Within PET-MAD-S 1.6 (machine-learned potential), TaW7 intermetallic [Immm] is found to have a volume of the unit cell (Z = 2) of 258.5 Å³.

Within DFT-LDA, Ba2PdO4 [Cmmm] is found to have a conventional cell volume of 261.3 Å³ and a number of formula units Z of 2.

Within DFT-LDA, the scandium platinum boride Sc2Pt6B [Fm-3m] is found to have a volume of the unit cell of 526.5 Å³, a number of formula units Z of 4 and a volume per atom of 14.63 Å³.

Ag9Cu intermetallic [P4/m] was studied in EAM (force field), where its unit cell volume equals 166.6 Å³, its number of formula units Z equals 1 and its volume per atom equals 16.66 Å³.

chalcopyrite ZnSnN2 [I-42d] was studied in PET-OMat-S (machine-learned potential), where its conventional cell volume (16 atoms) equals 223.1 Å³ and its volume per atom equals 13.95 Å³.

Within r2SCAN meta-GGA, the tungsten oxide W4O13 [P1] is found to have a cell volume of 1081 Å³ and a number of formula units Z of 4.

ordered TaZrGe0.5Si0.5 [P4mm] was studied in optPBE-vdW, where its unit cell volume (6 atoms) equals 109.6 Å³.

Ag2CuSn [Pmm2] was studied in DFT (PBEsol), where its cell volume equals 134.5 Å³, its number of atoms in the cell equals 8 and its volume per atom equals 16.82 Å³.